{"compound": "Pb2ZrTiO6", "space_group": "Fm-3m", "method": "r²SCAN", "theoretical density [g/cm3]": 8.16, "E_coh [eV/atom]": 5.89}
{"compound": "tetragonal Sc2MgSi2", "space_group": "P4/mbm, no. 127", "method": "r²SCAN", "theoretical density [g/cm3]": 3.04, "decomposition energy (negative if stable) [meV atom⁻¹]": -11, "E_coh [eV/atom]": 4.53, "D(EF) [per eV per atom]": 0.31}